Simulation summary

We ran r²SCAN on GeNbO4 [P-1, no. 2] and found that its density is 4.11 g/cc, its formation energy ΔEcp relative to the most competing phases is 34 meV atom⁻¹ and its energy of cohesion is 5.95 eV atom⁻¹.

We ran r2SCAN+SOC on free holes in SrHf(AsO4)2 [C2/m, no. 12] and found that its 300 K Seebeck coefficient when doped to 1e+18 carriers per cubic centimeter is 743 μV/K, its 300 K Seebeck coefficient when doped to 1e+19 carriers per cubic centimeter is 545 μV/K, its 300 K Seebeck coefficient when doped to 1e+20 carriers per cubic centimeter is 347 μV/K and its 300 K Seebeck coefficient when doped to 1e+21 carriers per cubic centimeter is 156 μV/K.